formula, space group, functional, conventional cell volume (17 atoms) [Å³]
Hf2Ta6N9, P-6m2, r²SCAN, 207.2